* amorphous Hf0.9Zr0.1O2 on monolayer WS2: r2SCAN with hybrid band edges (remark: a learned potential made the glass; this method failed its lab check) electron barrier 2.044 eV, hole barrier 1.991 eV